Simulation summary

Within r2SCAN+rVV10, CaTc2O8 (space group P-3m1) is found to have a conventional cell volume of 168.7 Å³ and a number of atoms in the cell of 11.
Within r2SCAN meta-GGA, Ca5Cu4S7 (space group P-3m1) is found to have a conventional cell volume (Z = 1) of 308.0 Å³.